Calculated properties

compound & symmetry & method & result \\
\hline
Al₂Au₂CaMg₂ & R3̄m & r²SCAN & interband ε_2 at 0.5 eV 38; interband ε_2 at 0.75 eV 36; interband ε_2 at 1 eV 29; interband ε_2 at 1.25 eV 18; interband ε_2 at 1.5 eV 9.7; interband ε_2 at 2 eV 6.3 \\
TiMnRuIr & F-43m & r²SCAN & interband ε_2 at 0.5 eV 54; interband ε_2 at 0.75 eV 14; interband ε_2 at 1 eV 24; interband ε_2 at 1.25 eV 37; interband ε_2 at 1.5 eV 33; interband ε_2 at 2 eV 30 \\
La3Cu4Ga2 & C2/m & r²SCAN & interband ε_2 at 0.5 eV 72; interband ε_2 at 0.75 eV 69; interband ε_2 at 1 eV 45; interband ε_2 at 1.25 eV 32; interband ε_2 at 1.5 eV 26; interband ε_2 at 2 eV 16 \\
FeCo5 & P-3m1 & r²SCAN & interband ε_2 at 3 eV 19; interband ε_2 at 5 eV 4.5 \\
MgYZn₃ & Cmcm & r²SCAN & interband ε_2 at 0.5 eV 116; interband ε_2 at 0.75 eV 67; interband ε_2 at 1 eV 40; interband ε_2 at 1.25 eV 29; interband ε_2 at 1.5 eV 24; interband ε_2 at 2 eV 16 \\
FePt2 & Cmcm & r²SCAN & interband ε_2 at 3 eV 16; interband ε_2 at 5 eV 6.5 \\
TlMnSeF2 & P4/mmm & r²SCAN & interband ε_2 at 0.5 eV 0.26; interband ε_2 at 0.75 eV 0.69; interband ε_2 at 1 eV 1.1; interband ε_2 at 1.25 eV 0.37; interband ε_2 at 1.5 eV 0.24; interband ε_2 at 2 eV 5.2 \\
Ga₄MgPd₂ & P4₂/mnm & r²SCAN & interband ε_2 at 0.5 eV 66; interband ε_2 at 0.75 eV 50; interband ε_2 at 1 eV 41; interband ε_2 at 1.25 eV 35; interband ε_2 at 1.5 eV 31; interband ε_2 at 2 eV 34 \\